revTPSS run on KLuS2 [#166] finished: volume of the unit cell (hexagonal axes) = 272.5 Å³, number of formula units Z = 3
BEEF-vdW run on Zr3CoNi2Ga3 [#189] finished: volume of the unit cell = 143.2 Å³, number of formula units Z = 1
r2SCAN meta-GGA run on Pd12In3Ge [#123] finished: volume of the unit cell (16 atoms) = 251.0 Å³
r2SCAN meta-GGA run on Pt3Ag2 [#166] finished: volume of the unit cell (hexagonal axes, 15 atoms) = 238.0 Å³
EAM (force field) run on Cu3Pb [#59] finished: volume of the unit cell (Z = 2) = 125.0 Å³
r2SCAN meta-GGA run on Al2GeSiO7 [Cm] finished: volume of the unit cell (22 atoms) = 229.4 Å³, volume per atom = 10.43 Å³
DFT (PBEsol) run on K7Na3Cl10 [#65] finished: volume of the unit cell = 1130 Å³, number of atoms in the cell = 40
PET-OMat-S+D3(BJ) (machine-learned potential) run on Na3Ag3As2 [#166] finished: volume of the unit cell (hexagonal axes) = 533.9 Å³, number of formula units Z = 3
PET-OMat-S (machine-learned potential) run on Zn2Sn2PAs3 [#1] finished: volume of the unit cell = 204.1 Å³, number of atoms in the cell = 8
HSE06+D3(BJ) run on In2Se5S [P1] finished: volume of the unit cell = 211.6 Å³, number of formula units Z = 1
revTPSS run on B27 TiSi finished: volume of the unit cell (Z = 4) = 116.5 Å³, volume per atom = 14.56 Å³
r2SCAN meta-GGA run on In2Pt [I4/mcm] finished: volume of the unit cell = 246.0 Å³, number of atoms in the cell = 12
DFT (PBEsol) run on ScY2N3 [#164] finished: volume of the unit cell = 79.52 Å³, number of atoms in the cell = 6
HISS+SOC run on Al5PAs4 [Imm2] finished: volume of the unit cell (20 atoms) = 443.2 Å³, volume per atom = 22.16 Å³
rev-vdW-DF2 run on PbBr2 [P-3m1] finished: volume of the unit cell = 105.9 Å³, number of formula units Z = 1
r2SCAN meta-GGA run on zinc-blende CoN finished: volume of the unit cell = 76.88 Å³, number of formula units Z = 4, volume per atom = 9.610 Å³
r2SCAN meta-GGA run on GeSn2 [#164] finished: volume of the unit cell (6 atoms) = 186.2 Å³
r2SCAN-L run on AlI3 [P21/c] finished: volume of the unit cell = 709.4 Å³, number of formula units Z = 4
r2SCAN meta-GGA run on BaSrHf2O6 [#65] finished: volume of the unit cell (20 atoms) = 284.4 Å³
r2SCAN meta-GGA run on beta-Cr2N [P-31m] finished: volume of the unit cell = 86.11 Å³, number of formula units Z = 3
PET-OMat-S (machine-learned potential) run on Bi2VO5 [Cmc21] finished: volume of the unit cell (Z = 4) = 494.3 Å³
r2SCAN+rVV10 run on Li2TeI6 [#162] finished: volume of the unit cell = 314.6 Å³, number of formula units Z = 1, volume per atom = 34.96 Å³
DFT (PBE) run on Co3Ni2Si10 [#71] finished: volume of the unit cell (30 atoms) = 388.5 Å³
HSE06 hybrid DFT run on spinel Y2ZnS4 finished: volume of the unit cell (56 atoms) = 1325 Å³